Crystal & Space group & Case & Functional & Remark & Result \\
\hline
V2ReRu & P4/mmm & - & r2SCAN & - & V spin moment magnitude (with SOC) 0.41 Bohr magnetons; Re spin moment magnitude (with SOC) 0.18 Bohr magnetons; net spin magnetisation including spin-orbit coupling 0.62 μB per formula unit \\
Ta$_6$NbRu & I4/mmm, tetragonal & - & r2SCAN & - & stiffness matrix element C$_{11}$ 311 GPa; stiffness matrix element C$_{12}$ 178 GPa; stiffness matrix element C$_{13}$ 164 GPa; stiffness matrix element C$_{33}$ 313 GPa; stiffness matrix element C$_{44}$ 68.0 GPa; stiffness matrix element C$_{66}$ 86.3 GPa \\
ordered MgTe$_{0.5}$Se$_{0.5}$ & R3m, rhombohedral & - & r2SCAN+rVV10 & - & bulk modulus B$_0$ 43 GPa \\
LaCuOTe & P4/nmm, tetragonal & free carriers (electrons) & r2SCAN + spin-orbit coupling & - & thermopower S with 1e+18 carriers/cm³ at 600 K -520 μV/K; thermopower S with 1e+19 carriers/cm³ at 600 K -324 μV/K; thermopower S with 1e+20 carriers/cm³ at 600 K -150 μV/K; thermopower S with 1e+21 carriers/cm³ at 600 K -101 μV/K \\
CaHf(PO$_4$)$_2$ & C2/m, monoclinic & free carriers (electrons) & r2SCAN + spin-orbit coupling & - & thermopower S with 1e+18 carriers/cm³ at 300 K -552 μV/K; thermopower S with 1e+19 carriers/cm³ at 300 K -355 μV/K; thermopower S with 1e+20 carriers/cm³ at 300 K -172 μV/K; thermopower S with 1e+21 carriers/cm³ at 300 K -63 μV/K \\
Nb$_6$Mo$_5$Ge(001) slab & Immm, orthorhombic & t$_{film}$ = 13.5 Å & HSE03 & - & theoretical electronic band gap 0.0 eV \\
GaTaF$_6$ & Fm$\bar{3}$m, cubic & - & r2SCAN & - & atomic volume 23 Å³ per atom \\
SrPd2O6 & P-31m & - & PBEsol & - & elastic constant C$_{33}$ 96.86 GPa; elastic constant C$_{44}$ 37.06 GPa; ν$_{VRH}$ 0.344; longitudinal acoustic velocity (polycrystalline average) 5.131 km s⁻¹; polycrystalline shear wave velocity 2.499 km s⁻¹; θ$_D$ from elastic constants 349.7 K \\
zinc-blende CdS & F-43m & interstitial W, in the growth that favours it most & r2SCAN with HSE06 band edges & further charges may be stable & formation energy in the +4 charge state with the Fermi level at the valence band maximum 0.32 eV; formation energy in the +3 charge state with the Fermi level at the valence band maximum 1.21 eV \\
LaFeSn$_3$ & I4mm, tetragonal & - & r2SCAN & - & magnetic moment 0.3 μ_B/atom \\
CoNi$_7$Si$_8$ & P$\bar{1}$, triclinic & - & r2SCAN & - & formation energy from the elements -0.5 eV per atom \\
RuCo$_4$NiAl$_2$ & R$\bar{3}$m, rhombohedral & - & r2SCAN & - & mean density of states in a window of roughly ±0.2 eV centred on E$_F$ 0.269 states/eV per atom; largest local spin magnetic moment μ$_{spin}$ 1.591 Bohr magnetons \\
Zr$_2$Cu$_2$In & P4$_2$/mnm, tetragonal & - & r2SCAN & - & magnitude of e²qQ/h at the In site 167 MHz; maximum indium nuclear quadrupole resonance (NQR) frequency 27.8 MHz \\
In2TaF8 & P-1 & - & r2SCAN+rVV10 & - & luminous transmittance T$_{lum}$ for a 10 nm thin film 96 %; width of the energy range where the principal components of Re ε differ in sign 0.83 eV; mean imaginary part of the interband dielectric function from 800 to 2500 nm 0.37 \\
Sc$_2$AsTe & R$\bar{3}$m, rhombohedral & - & r2SCAN & - & theoretical electronic band gap 0.0 eV \\
Y$_6$B & Pmma, orthorhombic & - & r2SCAN & the magnetic order is undecided & highest magnetic moment on any atom 0.41 Bohr magnetons; magnetization 0.19 T; absolute value of the spin polarization at E$_F$ 2 %; E(lowest non-FM order) − E(FM) 0.0 meV per magnetic atom \\
Li3SrSiO3N & P-1 & - & an estimate of Ce³⁺'s light (r2SCAN+U ΔSCF and a learned potential's force constants) & - & estimated Stokes shift for trivalent cerium 0.40 eV; est. emission FWHM per band (Ce³⁺ doublet, 300 K) 252 meV \\
Sr$_3$Bi$_5$(001) slab & Fdd2, orthorhombic & - & r2SCAN & - & surface energy 0.3 J/m² \\
Ac$_2$CdTcO$_6$ & C2/m, monoclinic & - & r2SCAN & - & formation energy from the elements -2.7 eV per atom \\
GaAl$_2$N$_3$ & I$\bar{4}$m2, tetragonal & - & PBEsol & - & minimum optical phonon frequency ω$_{min}$ at the Γ point (imaginary modes negative) 211.3 1/cm; directionally averaged lattice thermal conductivity κ$_L$ at 300 K 121.2 W/(m K); in-plane (⊥ c) lattice thermal conductivity at 300 K 143.5 W/(m K); lattice thermal conductivity (κ$_{xx}$ + κ$_{yy}$ + κ$_{zz}$)/3 at 300 K with one isotope per element 126.8 W/(m K) \\
CaF$_2$ & Fm$\bar{3}$m, cubic & diffusion of interstitial antimony, fluorite-type, -1 charge state & HSE06 & The lowest form's or the saddle's largest moves, in the smaller cell and then in HSE06, add up to over 0.8 Å, so HSE06's value is less sure & 3D migration energy barrier E$_m$ 0.33 eV \\
non-crystalline La$_{18.18}$Hf$_{18.18}$O$_{63.64}$ (at.%) & - & silicon incorporated on the hafnium site, arithmetic mean over sites & r2SCAN & the same calculation in HSE06 failed its lab check; a learned potential made the glass & (+/0) charge transition level above the VBM 0.06 eV; (0/-) charge transition level above the VBM 3.71 eV; (-/2-) charge transition level above the VBM 3.75 eV; (0/2-) charge transition level above the VBM 3.73 eV \\
WPt12Al3 & P4/mmm & - & r2SCAN & - & stiffness matrix element C$_{11}$ 355 GPa; stiffness matrix element C$_{12}$ 202 GPa; stiffness matrix element C$_{13}$ 199 GPa; stiffness matrix element C$_{33}$ 349 GPa; stiffness matrix element C$_{44}$ 111 GPa; stiffness matrix element C$_{66}$ 122 GPa \\
KGe$_2$V$_3$O$_9$ & P6$_3$/mmc, hexagonal & - & HSE06 & - & theoretical electronic band gap 3.0 eV \\